{"compound": "IrV2Te6 (iridium vanadium telluride)", "space_group": "C2/m, #12", "method": "HSE06", "computed electronic band gap [eV]": 0.00}